Simulation summary

| Formula | Symmetry | Theory | Magnetic Curie temperature [K] | Mean-field estimate of the ordering temperature [K] | Weiss temperature [K] | Magnon bandwidth W [meV] | experiment |
|---|---|---|---|---|---|---|---|
| YNi₄Pt | F4̄3m | r2SCAN meta-GGA | 284 | 390 | 390 | 593 | - |
| Ba2HfIrO6 | R-3m | r2SCAN meta-GGA | 214 | 308 | 272 | 272 | - |
| Y₅Bi₂ | C2/c | r2SCAN meta-GGA | 206 | 351 | 351 | 263 | - |
| Ba4Ru2WO12 | R3m | r2SCAN meta-GGA | 86 | 255 | -391 | 43 | - |
| TlFe₂Br₆Cl₂ | P3̄ | r2SCAN+U+rVV10 | 330 | 518 | 518 | 85 | - |
| LiMg₂MnO₄ | I4̄m2 | r2SCAN meta-GGA | 293 | 587 | 587 | 160 | - |
| RaMn2O(PO4)2 | C2 | r2SCAN+U | 18 | 135 | 135 | 34 | - |
| rhombohedral Cr2S3 | R-3 | r2SCAN meta-GGA | 95 | 173 | -137 | 33 | Curie temperature = 120 K (rhombohedral), Curie-Weiss temperature = -585 K (trigonal, Curie-Weiss fit above 300 K) |